{"compound": "tantalum oxide (Ta2O5)", "space_group": "Cm, monoclinic", "method": "r²SCAN", "remark": "signs depend on the cell's orientation", "electro-optic coefficient r33 [pm/V]": -1.82, "electro-optic coefficient r11 [pm/V]": -1.69, "electro-optic coefficient r51 [pm/V]": -1.45, "electro-optic coefficient r62 [pm/V]": 1.17, "electro-optic coefficient r13 [pm/V]": -0.99, "electro-optic coefficient r21 [pm/V]": -0.92}